* LaGe (Pnma), on the lattice of ZrGe: WC electronic DOS in a window of about ±0.2 eV centered on the Fermi energy 0.760 states/eV per atom
* ZrVS3Se (Pm, No. 6): rVV10 electronic DOS in a window of about ±0.2 eV centered on the Fermi energy 0.502 states/eV per atom, degree of spin polarisation around EF 87.59 %, largest single-site spin moment (m_max) 1.069 μB
* intermetallic RuCo3Ni2 (Amm2, No. 38): r²SCAN electronic DOS in a window of about ±0.2 eV centered on the Fermi energy 0.917 states/eV per atom, degree of spin polarisation around EF -48.22 %, largest single-site spin moment (m_max) 1.967 μB
* intermetallic BeCu (110) (Pm-3m, No. 221), 20.7-Å-thick slab: r²SCAN electronic DOS in a window of about ±0.2 eV centered on the Fermi energy 0.247 states/eV per atom